MACE-MPA-0 (machine-learned potential) predicts that monoclinic AgMgAsS₃ [Cc] has a unit-cell volume (Z = 4) of 553.3 Å³.
r2SCAN meta-GGA gives NaRa3 [P63/mmc] a unit-cell volume (Z = 2) of 531.8 Å³ and a volume per atom of 66.48 Å³.
HSE06 hybrid DFT predicts that tetragonal NbW₄ intermetallic [I4/m] has a unit-cell volume of 161.4 Å³ and a number of formula units Z of 2.
DFT (PBEsol) predicts that rhombohedral lithium gold fluoride LiAuF₂ [R3̄m] has a unit-cell volume (hexagonal axes) of 141.2 Å³ and a number of formula units Z of 3.
r2SCAN meta-GGA gives monoclinic Sn₂B₂O₇ [C2/m] a unit-cell volume of 215.6 Å³ and a number of atoms in the cell of 22.
DFT (PBEsol) predicts that trigonal strontium osmium oxide SrOs₂O₆ [P3̄1m] has a unit-cell volume of 124.9 Å³ and a number of formula units Z of 1.
SevenNet-l3i5 (machine-learned potential) gives Mn3Fe2Co2 [R3m] a unit-cell volume (hexagonal axes, Z = 3) of 222.4 Å³.
r2SCAN meta-GGA predicts that cubic spinel CdIn₂O₄ has a unit-cell volume (Z = 8) of 778.9 Å³ and a volume per atom of 13.91 Å³.
DFT (PBEsol) gives Rh2CuAl [Pmm2] a unit-cell volume of 52.35 Å³ and a number of formula units Z of 1.
r2SCAN meta-GGA predicts that triclinic Pd₅Cu₅Ag₂ intermetallic [P1̄] has a unit-cell volume (12 atoms) of 167.5 Å³.
DFT-LDA gives rhombohedral ordered Ba₀.₅Sr₀.₅InI₃ [R3] a unit-cell volume (hexagonal axes, 30 atoms) of 1328 Å³.
DFT-LDA gives tetragonal RhCu₂Al₄ intermetallic [I4/mmm] a unit-cell volume (14 atoms) of 196.9 Å³.
PET-OMAD-S (machine-learned potential) gives NbOS [Cmmm] a unit-cell volume of 182.2 Å³ and a number of formula units Z of 4.
PET-OMat-S (machine-learned potential) gives trigonal ordered Na₀.₅Li₀.₅CuTe [P3̄m1] a unit-cell volume (6 atoms) of 127.5 Å³.
PET-OMAD-S (machine-learned potential) gives MgGeO₃ ilmenite a unit-cell volume (hexagonal axes) of 293.7 Å³, a number of formula units Z of 6 and a volume per atom of 9.791 Å³.
r2SCAN meta-GGA predicts that hexagonal titanium tantalum zinc carbide Ti₂TaZnC₂ [P6₃/mmc] has a unit-cell volume (Z = 2) of 154.0 Å³ and a volume per atom of 12.83 Å³.